Computed values

Task: estimate the r2SCAN+rVV10 result for a film of Ag (111) on β-gallia-structured Ga₂O₃ (100) (remark: this method failed a lab check: a work of adhesion's change between two substrates).
Answer: ideal work of separation (W_sep) 0.69 J/m², interfacial work of adhesion (bounded above by 2γ of the metal) 0.69 J/m² and wetting angle θ 116 deg

Task: estimate the r2SCAN+U result for C16H12K2N4O22U (P-1).
Answer: bulk modulus B 18 GPa

Q: What does r2SCAN+rVV10 with HSE06 band edges give for hexagonal CdS (101̄0) deposited on BaWO₄ (101)?
A: The hole barrier from CdS into BaWO₄ is 1.62 eV and the electron barrier from BaWO₄ into CdS is -2.41 eV.

Task: estimate the DFT-r2SCAN result for a substitutional In impurity at the Hf site complexed with a substitutional Ca impurity at the Hf site in monoclinic HfO₂.
Answer: metastable E(2−/3−) - E_VBM 0.53 eV